Simulation summary

| formula | symmetry | functional | volume [Å³/atom] |
|---|---|---|---|
| TmPd₂Si₂ | I4/mmm | r2SCAN | 16.6 |